compound & space group & method & remark & result \\
\hline
PdAg$_{2}$F$_{5}$ & No. 15 & r2SCAN & - & net moment per formula unit 0.00 μB \\
Pt$_{6}$MoCr & No. 187 & r2SCAN-L & another spin order may be lower & total magnetization 3.10 μB per formula unit \\
PdSr$_{3}$Sb$_{2}$ & No. 62 & r2SCAN & - & magnetic moment 0.00 μB per formula unit \\
Rh$_{3}$O$_{5}$F & No. 31 & PBE & - & net magnetic moment 0.00 μB per formula unit \\
Nd$_{2}$Pr$_{3}$Te$_{6}$ & No. 12 & rev-vdW-DF2 & 4f moments left out & total spin moment per formula unit 0.00 μB \\
Fe$_{8}$W$_{3}$Zr & No. 156 & r2SCAN & - & magnetic moment 19.78 μB per formula unit \\
AuNaAs & No. 194 & r2SCAN & - & magnetic moment 0.00 μB/formula unit \\
Hf$_{4}$CN & No. 65 & r2SCAN+rVV10 & - & magnetic moment 0.00 μB/formula unit \\